r²SCAN+rVV10 shifted to the HSE06 gap predicts that C$_{14}$H$_{20}$O$_{6}$ (P$\bar{1}$) has a direct-transition absorption onset at α = 1 × 10⁴ cm⁻¹ of 4.58 eV, a computed optical absorption onset relative to E$_{g}$ of 0.11 eV, a direct-transition absorption onset at α = 10 × 10⁴ cm⁻¹ of 4.88 eV, a direct contribution to the absorption coefficient at 589 nm of 0.00 per μm and an ideal solar cell efficiency for a 0.5 μm thick absorber with direct absorption only of 0.0 %.

r²SCAN with HSE06 band edges gives substitutional Nd on the Sn site in Sn2O(SO4) (tin(II) oxysulfate) (P-42_1c, no. 114) (reduced coordinates (0.01, 0.16, 0.13), position 8e) (remark: 4f levels left out) a trap level E$_{t}$ − E$_{v}$ (0/+1) of 3.16 eV and a donor ionization energy (0/+1) of 1.43 eV.

r²SCAN + SOC gives electrons in CaTi4(PO4)6 (R-3) (remark: The electrons are so heavy that they may hop rather than move in bands, which the calculation assumes) a Seebeck coefficient S at T = 300 K and doping concentration 1e+18 cm⁻³ of -803 μV K⁻¹, a Seebeck coefficient S at T = 300 K and doping concentration 1e+19 cm⁻³ of -604 μV K⁻¹, a Seebeck coefficient S at T = 300 K and doping concentration 1e+20 cm⁻³ of -406 μV K⁻¹ and a Seebeck coefficient S at T = 300 K and doping concentration 1e+21 cm⁻³ of -203 μV K⁻¹.

HSE06 predicts that Pb$_{2}$Mg$_{2}$SSe$_{3}$ (P4mm) has a unit-cell parameter a of 4.147 angstrom, a lattice constant c of 11.50 angstrom, a calculated density of 6.144 g/cm3, a mean nearest-neighbour (NN) spacing of 2.675 angstrom, a shortest bond length from S to its first coordination sphere of 2.519 angstrom and a distance from S to its farthest first-shell neighbor of 2.519 angstrom.